Within r2SCAN with independent particles and HSE06's gap, at long wavelengths, Ba2AuO3 (C2/m) is found to have an independent-particle birefringence Δn in the long-wavelength limit of 0.430 and a static refractive index in the independent-particle approximation of 2.29. Within r2SCAN with independent particles and HSE06's gap, at long wavelengths, CdAlSbTe (R3m) is found to have an independent-particle birefringence Δn in the long-wavelength limit of 0.065 and a static refractive index in the independent-particle approximation of 2.92.